Calculated properties

DD-r2SCANH with spin-orbit coupling run on Li5ReO6 (C2/m) finished: lowest direct band-to-band transition energy minus band gap in DD-r2SCANH = 0.09 eV
DD-r2SCANH with spin-orbit coupling run on hexagonal TlSr(CO3)F (P-6m2, No. 187) finished: lowest direct band-to-band transition energy minus band gap in DD-r2SCANH = 0.76 eV